Calculated properties

CrFe14Ge [Cmmm, orthorhombic] by r2SCAN => smallest iron–iron separation d_min 2.45 Å, closest Cr–Fe contact distance 2.49 Å, closest Fe–Ge contact distance 2.49 Å